Computed values

## hexagonal Y(OH)3 [P63/m]
r2SCAN meta-GGA results
r2SCAN gap without the coupling: 4.41 eV

## Au3 Ir2 Zr3 [P-62m]
r2SCAN meta-GGA results
energy of formation: -0.8 eV/atom

## Ag1 In1 Mg2 [P4/mmm]
r2SCAN meta-GGA results
absorption of a small sphere in water (400 to 700 nm): 8.7 μm²/μm³
absorption of a small sphere in water (700 to 1350 nm): 2.3 μm²/μm³

## As1 Bi1 Ca2 Mg1 [Cmc21]
DFT (PBEsol) results
volume: 27 Å³/atom

## Pr7SiBr12 [R-3]
r2SCAN+rVV10 results
mean Bader basin volume (Pr): 22.4 Å³
mean Bader basin volume (Si): 33.3 Å³
mean Bader basin volume (Br): 39.1 Å³

## C2 Cu1 N3 [Cmcm], Cu-site vacancy (V_Cu)
HSE06 hybrid DFT results
remark: further charges may be stable
transition level above valence band (0/-1): 1.16 eV
transition level below conduction band (0/-1): 2.24 eV

## Ni63W20B17 metallic glass
r2SCAN meta-GGA results
remark: a learned potential made the glass; this method failed its lab check
total thermal conductivity at 300 K: 5.92 W/(m K)
electronic thermal conductivity at 300 K: 5.24 W/(m K)
vibrational thermal conductivity at 300 K: 0.68 W/(m K)

## Cs1 O8 V3 [P21/m]
r2SCAN meta-GGA results
electrons per atom (filled shells, Cs 5p): 6.0
band centre from the valence band top (filled shells, Cs 5p): -5.56 eV
electrons per atom (filled shells, V 3d): 2.9
band centre from the valence band top (filled shells, V 3d): -3.12 eV
electrons per atom (filled shells, O 2p): 4.7
band centre from the valence band top (filled shells, O 2p): -2.21 eV

## Sr2CuInO3S [P4/nmm], holes
r2SCAN + SOC results
remark: The undoped crystal's own electrons and holes change the coefficient by 10 μV/K or more up to 10¹⁸ per cm³ at 900 K, and the second set's often at heavier doping and lower temperature too. Those values hang on the gap, and on giving electrons and holes the same relaxation time. r2SCAN usually makes a gap too narrow. HSE06 gives these bands a gap of 2.00 eV
highest power factor over relaxation time (300 K): 8.4 ×10¹⁰ W/(m K² s)
highest power factor over relaxation time (600 K): 16 ×10¹⁰ W/(m K² s)
highest power factor over relaxation time (900 K): 21 ×10¹⁰ W/(m K² s)

## Ga1 Ho3 S6 [Cmc21], temp. 600 K
r2SCAN meta-GGA results
lattice thermal conductivity: 1.7 W/(m K)
isotopically pure lattice thermal conductivity: 1.7 W/(m K)
lattice thermal conductivity in 100 nm grains: 1.2 W/(m K)
lattice thermal diffusivity: 0.94 mm²/s
isochoric heat capacity: 1.80 MJ/(m³ K)
heat capacity weighted anharmonic linewidth percent of frequency: 3.6

## K2 Pt1 S2 [Immm], temp. 300 K
r2SCAN meta-GGA results
median speed (heat carriers along the worst direction): 1.4 km/s
median lifetime (heat carriers along the worst direction): 13 ps

## K4 Na1 Np3 O12 [Im-3m]
r2SCAN meta-GGA results
energy above hull: 0.0 meV/atom
cohesive energy: 5.30 eV/atom
density: 5.74 g/cm³
formation energy with spin-orbit coupling: -2.759 eV/atom